Compound  Symmetry  Method  Result
cubic CrAsS  P213  DFT (r2SCAN)  S 3p orbital occupancy per atom 4.5; centre of gravity of the occupied S 3p states with respect to the top of the valence band -3.73 eV
monoclinic TiNb10  C2/m  DFT (r2SCAN)  Ti 3d orbital occupancy per atom 2.7; EF-referenced center of mass of the occupied Ti 3d partial DOS -1.23 eV; Nb 4d orbital occupancy per atom 4.3; EF-referenced center of mass of the occupied Nb 4d partial DOS -1.64 eV
trigonal Sc2CoCuSn2  P3m1  DFT (r2SCAN)  Sn 5s orbital occupancy per atom 1.4; EF-referenced center of mass of the occupied Sn 5s partial DOS -7.87 eV; Sn 5p orbital occupancy per atom 3.4; EF-referenced center of mass of the occupied Sn 5p partial DOS -2.68 eV
tetragonal KPaOS2  P4/mmm  DFT (r2SCAN)  K 3p orbital occupancy per atom 6.0; centre of gravity of the occupied K 3p states with respect to the top of the valence band -12.99 eV; Pa 6d orbital occupancy per atom 2.3; centre of gravity of the occupied Pa 6d states with respect to the top of the valence band -4.19 eV; Pa 5f orbital occupancy per atom 1.6; centre of gravity of the occupied Pa 5f states with respect to the top of the valence band -2.32 eV
triclinic C6H18AsCl2NSi2  P-1  r²SCAN+rVV10  Cl 3p orbital occupancy per atom 5.3; centre of gravity of the occupied Cl 3p states with respect to the top of the valence band -2.20 eV
C6H8KN5O2  C2/c  r²SCAN+rVV10  N 2p orbital occupancy per atom 3.4; centre of gravity of the occupied N 2p states with respect to the top of the valence band -3.20 eV; H 1s orbital occupancy per atom 0.5; centre of gravity of the occupied H 1s states with respect to the top of the valence band -5.48 eV
Ba2PdP  P21/m  r²SCAN+rVV10  Ba 5p orbital occupancy per atom 6.0; EF-referenced center of mass of the occupied Ba 5p partial DOS -14.16 eV; Pd 4d orbital occupancy per atom 9.5; EF-referenced center of mass of the occupied Pd 4d partial DOS -3.18 eV; P 3p orbital occupancy per atom 4.6; EF-referenced center of mass of the occupied P 3p partial DOS -2.70 eV
rhombohedral SrNiTi(PO4)3  R3  r²SCAN+U  O 2p orbital occupancy per atom 5.0; centre of gravity of the occupied O 2p states with respect to the top of the valence band -3.11 eV
tetragonal BaCaLa2Ni  P4/mmm  DFT (r2SCAN)  Ni 3d orbital occupancy per atom 8.9; EF-referenced center of mass of the occupied Ni 3d partial DOS -2.25 eV
rhombohedral ScSiSe3  R-3  r²SCAN+rVV10  Sc 3d orbital occupancy per atom 1.6; Si 3p orbital occupancy per atom 2.4; Se 4p orbital occupancy per atom 4.6; centre of gravity of the occupied Se 4p states with respect to the top of the valence band -2.08 eV
triclinic C21H15BrO  P-1  r²SCAN+rVV10  Br 4p orbital occupancy per atom 5.0; centre of gravity of the occupied Br 4p states with respect to the top of the valence band -2.61 eV
trigonal Ba3Rh2HfO9  P-3m1  DFT (r2SCAN)  O 2p orbital occupancy per atom 5.1; EF-referenced center of mass of the occupied O 2p partial DOS -3.31 eV